AlAsO4 (space group Cmmm), compare: structure by PBEsol => band gap in PBEsol 1.47 eV
In4IrSrLi (space group P4/mmm) by r2SCAN => bulk modulus 54 GPa
Mg2SiO4 (space group Fd-3m), +1.6% biaxial strain in the (001) plane by PBEsol => energy relative to the unstrained cell 4.868 meV/atom, mean in-plane stress, positive in tension 5.345 GPa
beta-cristobalite SiO2 (space group I-42d), (110) surface, 10.7 Å film by revPBE+D3(BJ) => surface ionization energy 8.07 eV [experiment: SiO2 (amorphous): surface ionisation energy = 9.4 eV]
OsY2La2Br4 (space group C2/c) by r2SCAN => magnetic moment 0.00 μB/atom
NiTaSi (space group P-62m) by r2SCAN => formation energy -0.61 eV/atom
TlRbO2(11-20) surface (space group P63/mmc), atoms: as cut by r2SCAN+rVV10 => surface semilocal ionisation energy 5.08 eV, surface semilocal electron affinity 3.74 eV
Lu2Ba2S5 (space group Amm2) by r2SCAN+rVV10 => volume 26.5 Å³/atom